Simulation summary

Rb2GeF4Br2 (I4/mmm, tetragonal) (ε_biax = +1.5% in the (100) plane) was studied in DFT-r2SCAN, where its lowest ω_opt(Γ) (< 0 if imaginary) equals 36.83 1/cm, its average high-frequency dielectric constant equals 2.233 and its long-wavelength refractive index n_∞ averaged over polarisation directions equals 1.494.
Within G0W0 from r2SCAN, greenockite (CdS) (r2SCAN+rVV10 optimized structure) is found to have a computed E_gap of 2.48 eV. In experiments on it, the band gap is 2.4 eV (bulk).
LiUBr4 (C2/m) was studied in r2SCAN+rVV10, where its convex hull distance ΔE_hull equals 86 meV per atom, its cohesive energy equals 3.93 eV/atom, its density equals 5.04 g cm⁻³ and its ΔE_f with SOC equals -1.645 eV/atom.
N substituting for O (N_O) in BaZnTe2O7 (Ama2, orthorhombic) (4b lattice site, (x, y, z) = (0.25, 0.48, 0.97), growth limit where this defect forms most easily) was studied in r2SCAN with HSE06 band edges, where its formation energy at the VBM for charge state +2 equals 1.50 eV, its formation energy at the VBM for charge state +1 equals 2.29 eV, its formation energy at the VBM for charge state 0 equals 3.76 eV and its formation energy at the VBM for charge state -1 equals 5.62 eV.
LaNi (Cmcm, orthorhombic) was studied in B3LYP, where its formation enthalpy equals -0.46 eV/atom. When it is measured, the formation enthalpy is -49.6 kJ/mol, or -0.257 eV/atom (CrB type).
Within r2SCAN+SOC, CdInSbSe (R3m, rhombohedral) (remark: The undoped crystal's own electrons and holes change the coefficient by 10 μV/K or more up to 10¹⁸ per cm³ at 300 K, up to 10¹⁹ at 600 K and up to 10²⁰ at 900 K, and the second set's often at heavier doping and lower temperature too. Those values, of which some even have their sign reversed, hang on the gap, and on giving electrons and holes the same relaxation time. r2SCAN usually makes a gap too narrow. HSE06 gives these bands a gap of 0.18 eV) is found to have a Seebeck coefficient at zero doping and T = 300 K of -3 μV K⁻¹, a Seebeck coefficient at zero doping and T = 600 K of -15 μV K⁻¹ and a Seebeck coefficient at zero doping and T = 900 K of -25 μV K⁻¹.
Fe substituting for Ge (Fe_Ge) in SnGeS3 (P21/c, monoclinic) was studied in r2SCAN+rVV10 with HSE06 band edges (remark: further charges may be stable), where its zero-phonon transition energy for hole capture by the q = -2 defect equals 1.13 eV, its Franck–Condon shift for hole capture at charge -2 equals 0.30 eV, its average phonon energy ⟨ħω⟩ for hole trapping at a defect of charge -2 equals 28 meV and its luminescence peak if a centre of charge -2 captures a hole radiatively equals 0.83 eV.
Within DFT-r2SCAN, Sr2MgPd4P3 (P-4m2, tetragonal) is found to have a n(Pd 4d) per atom summed over filled states of 9.4, a mean energy of the filled palladium 4d states measured from the Fermi level of -3.54 eV, a n(P 3p) per atom summed over filled states of 4.1 and a mean energy of the filled phosphorus 3p states measured from the Fermi level of -3.71 eV.
Within DFT-r2SCAN, the Ag 3d core level of AgCu2AsS4 (I-42m) (reference: silver, in space group 225) is found to have a core-level binding energy referenced to the VBM of 367.83 eV, a shift in binding energy of -0.47 eV, an initial-state component of the XPS chemical shift of -1.14 eV and a relaxation contribution to the binding energy shift of 0.67 eV.
Sr2AgAu4Sb3 (P-4m2, tetragonal) was studied in r2SCAN+rVV10, where its mean Bader effective charge Q_B of Sr equals 1.46 e, its mean Bader effective charge Q_B of Ag equals -0.03 e, its mean Bader effective charge Q_B of Au equals -0.74 e and its mean Bader effective charge Q_B of Sb equals 0.02 e.
Al on Dy's site in Dy2O3 (Ia-3) (site 8a at 0 0 0) was studied in r2SCAN with HSE06 band edges (remark: further charges may be stable; 4f levels left out), where its donor level (+1/0) above E_v equals 1.06 eV and its donor level (+1/0) below E_c equals 4.43 eV.
BaPtAgSn2 (P4/nmm, tetragonal) was studied in DFT-r2SCAN, where its ω_p equals 4.52 eV, its r.m.s. Fermi speed equals 6.52 ×10⁵ m/s, its product of resistivity and mean free path equals 16.6 ×10⁻¹⁶ Ω m², its smallest principal plasma frequency equals 3.67 eV, its largest principal plasma frequency equals 4.88 eV and its resistivity–mean free path product along the best axis equals 14.2 ×10⁻¹⁶ Ω m².
KYSSe (R3m) was studied in DFT-PBEsol, where its incompressibility equals 43 GPa.
Within DFT-r2SCAN, Y2ScInS6 (R3, rhombohedral) (absolute temperature 600 K) is found to have a phonon thermal conductivity of 1.3 W/(m K), an isotopically pure lattice thermal conductivity of 1.3 W/(m K), a lattice thermal conductivity at a grain size of 100 nm of 1.1 W/(m K), a lattice thermal diffusivity of 0.77 mm²/s, a volumetric heat capacity at constant volume of 1.73 MJ/(m³ K) and a heat-capacity-weighted anharmonic phonon linewidth as a percentage of frequency of 5.9.
Within DFT-r2SCAN, Y2AuAl (P4/mmm, tetragonal) is found to have an average Bader volume of Y of 16.7 Å^3, an average Bader volume of Au of 31.9 Å^3 and an average Bader volume of Al of 29.0 Å^3.
CaFe4Sb12 (Im-3) (no spin) was studied in SCAN, where its mean density of states in a window of roughly ±0.4 eV centred on E_F equals 0.877 states/eV per atom.